Task: estimate the the study of adsorption in HSE06 (starting from r²SCAN's structures) result for the (111) surface of NiCuZn2 in P4/mmm (slab: large).
Answer: DFT-HSE06 adsorption energy of atomic hydrogen -0.38 eV, E_ads of CH3 (HSE06) 0.97 eV and ΔE_ads(H) − ΔE_ads(CH3) (HSE06) -1.34 eV

Q: What does the study of adsorption in HSE06 (starting from r²SCAN's structures) give for a (10-14)-oriented ScHfC2 surface in No. 166?
A: The DFT-HSE06 adsorption energy of atomic hydrogen is -1.77 eV.